First-principles data

ordered Mg$_{0.5}$Cd$_{0.5}$Te$_{0.75}$Se$_{0.25}$ (P$\bar{4}$m2) by r2SCAN+rVV10 with the gap of HSE06, with independent particles => film extinction coefficient at 633 nm 0.00, 633 nm refractive index (RI) of the film 2.66